Computed values

Calculations on tetragonal BaCuSn3 (I4mm) with r²SCAN yield a Cu quadrupolar coupling magnitude of 3.93 MHz and a highest NQR transition frequency for Cu of 1.96 MHz.

With r²SCAN, we obtain for tetragonal Pt6AlGe (I-42m) a Ge quadrupolar coupling magnitude of 32.1 MHz and a highest NQR transition frequency for Ge of 5.36 MHz.